Formula, Space group, Functional, Maximum hole effective mass over all directions [m_0], Hole density-of-states effective mass [m_0], Valence-band effective DOS at 300 K [per cm³]
IrBi3O7, "P-1, #2", HSE06, 8.3, 1.9, 6.4e+19